At the r²SCAN level, Fe6 Si5 (No. 12) shows a plasma frequency of 2.61 eV, a rms Fermi velocity of 2.55 ×10⁵ m/s, a resistivity times mean free path of 23.5 ×10⁻¹⁶ Ω m², a lowest plasma frequency of 2.30 eV, a highest plasma frequency of 2.87 eV and a resistivity times mean free path along best axis of 20.2 ×10⁻¹⁶ Ω m².
At the r²SCAN+U level, Co1 Mn1 O4 (No. 15) shows a Curie Weiss temperature of 43 K.